DFT results

monoclinic Ge₂Pb₅C (Pm) / PBE / volume of the unit cell (8 atoms) 231.8 Å³
trigonal tantalum tungsten molybdenum phosphide (TaWMoP₃) (P3m1) / r²SCAN / unit cell volume 89.15 Å³ / number of formula units Z 1
cubic Ti-Fe compound TiFe₃ (Pm3̄m) / PBEsol / unit-cell volume 45.83 Å³ / number of atoms in the cell 4
AlTa₄C₃ MAX phase / vdW-DF3-opt2 / cell volume (Z = 2) 204.2 Å³
α-Ta2C (P-3m1) / HSEsol / cell volume V (3 atoms) 40.57 Å³ / volume per atom 13.52 Å³
orthorhombic Hf-Ti-Ni-Al compound Hf₃Ti₃NiAl₂ (Amm2) / PBEsol / volume of the unit cell (Z = 2) 315.1 Å³
YInAl2N4 (C2/m) / PET-OMAD-S (machine-learned potential) / cell volume 172.8 Å³ / number of formula units Z 2
tetragonal Ni-Pt-Al compound NiPtAl₂ (P4/mmm) / r²SCAN / volume of the conventional unit cell (4 atoms) 52.79 Å³ / volume per atom 13.20 Å³
tetragonal Ag₆PNbS₈ (P4̄m2) / HSE06 / volume of the conventional unit cell (Z = 1) 493.6 Å³
monoclinic potassium tantalum tungsten oxide (KTaW₂O₉) (C2) / r²SCAN / conventional cell volume 372.8 Å³ / number of atoms in the cell 26
tetragonal scandium rhodium copper boride (Sc₂Rh₄Cu₂B) (I4/mmm) / r²SCAN+SOC / unit cell volume (18 atoms) 244.7 Å³
TaTiMo10 (C2/m) / PBEsol / unit cell volume 371.0 Å³ / number of atoms in the cell 24